We ran HSE06 on the point defect Sr_{Ga} in triclinic Sr3Ga4O9 in P-1 (site multiplicity 2, Wyckoff letter i, coordinates 0.25, 0.75, 0.44) and found that its luminescence band width at 300 K for capture of an electron by the defect with charge 0 is 0.69 eV.

When the point defect V_{O} in trigonal K2TeO3 in P-3 is calculated with r2SCAN with HSE06 band edges, the luminescence band width at 300 K for capture of an electron by the defect with charge +1 is 0.57 eV.

When Al on Te's site in BaAl2Te4 in P4/nbm is calculated with r2SCAN+rVV10 with HSE06 band edges (remark: further charges may be stable), the luminescence band width at 300 K for capture of a hole by the defect with charge 0 is 0.42 eV.

We ran r2SCAN with HSE06 band edges on the point defect Zr_{Y} in orthorhombic YVO4 in Cmcm (remark: further charges may be stable) and found that its luminescence band width at 300 K for capture of a hole by the defect with charge 0 is 0.75 eV.

When the point defect Mg_{Y} in double perovskite Sr2YSbO6 is calculated with r2SCAN with HSE06 band edges, the luminescence band width at 300 K for capture of an electron by the defect with charge 0 is 0.68 eV.

When the point defect V_{N} in orthorhombic ordered MgSn0.5Ge0.5N2 in Pmn21 (2a (0, 0.36, 0.11)) is calculated with r2SCAN with HSE06 band edges, the luminescence band width at 300 K for capture of a hole by the defect with charge 0 is 0.45 eV.

We ran r2SCAN with HSE06 band edges on O vacancy in Ca2Hf7O16 in R-3 (site 6c at 0 0 0.43) (remark: further charges may be stable) and found that its luminescence band width at 300 K for capture of a hole by the defect with charge 0 is 0.66 eV.

When the point defect Al_{Hf} in rutile HfO2 is calculated with r2SCAN with HSE06 band edges, the luminescence band width at 300 K for capture of an electron by the defect with charge 0 is 0.72 eV.